First-principles data

Cd1 K4 P2 (space group R-3m, rhombohedral), start: r²SCAN / GW (G₀W₀@r2SCAN) / calculated energy gap 1.92 eV
O2 Sc2 Se1 (space group P63/mmc, hexagonal), holes / HSE06+SOC / thermoelectric power (TEP) at 300 K with doping of 1e+18 per cubic centimetre 457 uV/K / thermoelectric power (TEP) at 300 K with doping of 1e+19 per cubic centimetre 264 uV/K / thermoelectric power (TEP) at 300 K with doping of 1e+20 per cubic centimetre 106 uV/K / thermoelectric power (TEP) at 300 K with doping of 1e+21 per cubic centimetre 38 uV/K